We ran r²SCAN with spin–orbit coupling on hole transport in orthorhombic Y₂ZrO₅ (Pnma) and found that its Seebeck coefficient S at T = 600 K and doping concentration 1e+18 cm⁻³ is 689 uV/K, its Seebeck coefficient S at T = 600 K and doping concentration 1e+19 cm⁻³ is 492 uV/K, its Seebeck coefficient S at T = 600 K and doping concentration 1e+20 cm⁻³ is 302 uV/K and its Seebeck coefficient S at T = 600 K and doping concentration 1e+21 cm⁻³ is 144 uV/K.

We ran r²SCAN with spin–orbit coupling on electrons in SrCaAl2Si2N6 (P1) and found that its Seebeck coefficient S at T = 600 K and doping concentration 1e+18 cm⁻³ is -687 uV/K, its Seebeck coefficient S at T = 600 K and doping concentration 1e+19 cm⁻³ is -488 uV/K, its Seebeck coefficient S at T = 600 K and doping concentration 1e+20 cm⁻³ is -292 uV/K and its Seebeck coefficient S at T = 600 K and doping concentration 1e+21 cm⁻³ is -118 uV/K.